Computed values

[r2SCAN] orthorhombic Si1 Ta1 Zr1 (Fmmm): density of states within about 0.2 eV of the Fermi energy = 0.516 states/eV per atom, intraband plasma frequency ωp (isotropic average) = 4.019 eV, ρ × λ (directional average) = 14.71 10⁻¹⁶ Ω m², energy difference ΔE with respect to the P4/nmm phase = 48.64 meV/atom
[r2SCAN] Sr3Ag2Fe2O5Se2 (I4/mmm): energy offset ΔE to the next same-spin valence band = 0.00 eV
[r2SCAN] tetragonal Pd1 Ta1 Zn2 (P4/mmm): elastic constant C11 = 255 GPa, elastic constant C12 = 104 GPa, elastic constant C13 = 155 GPa, elastic constant C33 = 167 GPa, elastic constant C44 = 112 GPa, elastic constant C66 = 52.9 GPa
[HSE06] tetragonal At2 Cs2 K2 O1 (I4/mmm): V/N = 43 Å3/atom
[HSE06] trigonal Ag1 Nb2 S4 (P3m1): computed band gap = 0.0 eV
[BEEF-vdW] rhombohedral ordered Al0.8Ga0.2P0.2As0.8 (R3m): V/N = 23 Å3/atom
[r2SCAN] CaAgIn (Imm2): bulk modulus K = 52 GPa
[r²SCAN+rVV10] monoclinic K2 S4 Sn1 (C2/m): b-axis electron effective mass = 0.46 mₑ, electron effective mass along a direction 14° from [001] = 0.92 mₑ, electron effective mass m* along a direction tilted 14° from the reciprocal axis a* = 3.4 mₑ
[r²SCAN+U shifted to the HSE06 gap] triclinic O4 V1 W1 (P-1): real part of the refractive index at 589 nm with the electric field 44° off the a axis = 2.20, n(589 nm) at 44° from c = 2.58, refractive index at 589 nm for light polarized at 46° to b = 2.78
[r²SCAN+U] NiMnO2(OH) (Cmc21), at 600 K: median phonon mean free path for heat conduction = 16 nm, median group velocity of heat-carrying phonons = 3.6 km s⁻¹, median relaxation time of heat-carrying phonons = 4.0 ps
[r2SCAN] hexagonal Pt1 S2 V1 (P6_3/mmc): vanadium electric field gradient (Vzz) = -5.47 ×10²¹ V/m², electric field gradient asymmetry η at the vanadium nucleus = 0.00, V NQCC (absolute value) = 6.87 MHz, highest pure quadrupole resonance frequency of vanadium = 1.47 MHz, sulfur electric field gradient (Vzz) = 3.58 ×10²¹ V/m², electric field gradient asymmetry η at the sulfur nucleus = 0.00
[r2SCAN] monoclinic Ba6 Er2 Ga4 O15 (P2/c): hole effective mass at 25 degrees from the direction perpendicular to the bc plane = 7.3 mₑ, m*h (2° off [10−1]) = 13 mₑ, b-axis hole effective mass = 14 mₑ
[r²SCAN+rVV10] CdGe(As0.25P0.75)2 (I-42d), random solid solution: V/N = 23 Å3/atom
[r2SCAN] orthorhombic Hf1 Pt6 Zn5 (Cmmm): bulk modulus K = 196 GPa
[LDA] orthorhombic N1 Ti1 Zr1 (Pmn2_1), (100) face, slab thickness = 7.9 Å (remark: doubtful): work function = 2.7 eV
[r²SCAN+rVV10] tetragonal Br1 I2 K7 O2 (I4/mmm): shortest K–O bond length = 2.55 angstrom, shortest K–I bond length = 3.55 angstrom, shortest K–Br bond length = 3.61 angstrom
[r²SCAN+rVV10] orthorhombic Ga1 N1 O1 Sn1 (Pca2_1), evaluated at temperature T = 600 K: κph ∥ a = 14 W/(m·K), κph ∥ b = 1.9 W/(m·K), c-axis phonon thermal conductivity kph = 17 W/(m·K)
[DD-RSH-CAM] tetragonal As1 Cu1 Ga2 Se2 (I-4m2), V(Cu) center: acceptor level (1-/0) above Ev = 0.05 eV, acceptor level (1-/0) below Ec = 1.14 eV
[r2SCAN] orthorhombic Ag1 Au6 Sn1 (Amm2): average interband dielectric loss factor ε″ over the 800–2500 nm band = 41
[r²SCAN+SOC] CsNa2BSeS2 (Pmmn): magnitude of the valence-band spin splitting = 0.00 meV, spin-splitting coefficient αVB = 0.00 eV Å, CB spin splitting = 0.00 meV, conduction-band spin-splitting constant α = 0.00 eV Å
[r²SCAN+rVV10] Sr6As3P (P21/c): hydrostatic pressure coefficient of the energy gap = 52.3 meV/GPa, computed slope of Eg versus the natural logarithm of volume = -1.81 eV, computed change in the smallest direct energy gap per unit volumetric strain = -1.81 eV, bulk modulus of elasticity = 34.6 GPa
[r2SCAN] orthorhombic Al1 Cu1 La1 O5 Sr1 (Pbcm): Néel temperature TN = 217 K, mean-field transition temperature TMF = 438 K, Weiss temperature θW = -283 K, magnon band width = 504 meV, maximum spin wave speed c_max = 160 km s⁻¹
[r2SCAN] phe-BeP2N4: beryllium electric field gradient (Vzz) = -0.126 ×10²¹ V/m², electric field gradient asymmetry η at the beryllium nucleus = 0.91, Be NQCC (absolute value) = 0.162 MHz, highest pure quadrupole resonance frequency of beryllium = 0.091 MHz
[r2SCAN] tetragonal Rh6 Ta1 V1 (P4/mmm), Ti(Ta) center, 1/4 substitution: ΔE_sub = -0.3 eV
[r2SCAN] tetragonal Ca1 P3 Ru4 (P4/mmm): density of states at the Fermi energy = 0.66 per eV per atom
[r2SCAN] hexagonal Ca1 Pd2 Zn9 (P6/mmm): λ at the reflectance dip = 440 nm, reflectance at the local minimum of the reflection spectrum = 55 %
[HSE06+SOC] triclinic P1 S2 Se2 Y1 (P-1), hole carriers: Seebeck coefficient α for a doping density of 1e+18/cm³ at 300 K = 625 uV/K, Seebeck coefficient α for a doping density of 1e+19/cm³ at 300 K = 428 uV/K, Seebeck coefficient α for a doping density of 1e+20/cm³ at 300 K = 237 uV/K, Seebeck coefficient α for a doping density of 1e+21/cm³ at 300 K = 80 uV/K
[r²SCANh] tetragonal Mo2 O6 V1 (P4_2/mnm): E_f = -2.3 eV per atom
[HSE06] TaNbCr4 (F-43m): wavenumber of the lowest-lying optical phonon at the Brillouin zone centre (negative if imaginary) = 167.7 1/cm
[r2SCAN] triclinic As2 Ca1 O7 Sr1 (P-1): Pugh's ductility index (B/G) = 1.87, longitudinal sound velocity vL = 5.19 km s⁻¹, transverse speed of sound = 2.90 km s⁻¹, Debye sound velocity vD = 3.23 km s⁻¹, Debye temperature = 398 K, minimal lattice thermal conductivity (k_min) = 1.1 W/(m·K)
[OFR2] orthorhombic C4 Cr1 Mo2 W1 (Imm2) (remark: doubtful: it includes the strain energy of another functional's geometry): E_f = -0.2 eV per atom
[r²SCAN+rVV10] monoclinic Cr1 Rb3 Sc2 Te6 (C2/m): hull distance = 18 meV/atom, atomisation energy per atom = 3.70 eV per atom, ρ = 4.94 g/cm³, energy of formation including the spin-orbit interaction = -1.222 eV per atom